Computed values

a thermal average over PBEsol's bands (fitted to HSE06's, with spin-orbit coupling) run on Zn₃MgTe₄ [I-42m, no. 121], carriers: holes finished: hole conductivity effective mass (HSE06 bands) = 0.579 m₀
a thermal average over PBEsol's bands (fitted to HSE06's, with spin-orbit coupling) run on BeCd₃S₄ [P-43m, no. 215], carriers: holes finished: hole conductivity effective mass (HSE06 bands) = 1.549 m₀
a thermal average over PBEsol's bands (fitted to HSE06's) run on Cs3ErTe3 [C2/m] finished: hole conductivity effective mass (HSE06 bands) = 3.269 m₀